## Sc3PSe2 (space group C2/m)
r²SCAN results
second-order elastic constant C46: 18.4 GPa

## KPrO2 (space group R-3m)
r²SCAN results
Fröhlich polaron constant α of conduction electrons: 2.89
polaron binding energy for electrons: 176 meV
electron polaron mass: 1.3 m_0
average longitudinal optical (LO) phonon energy: 58 meV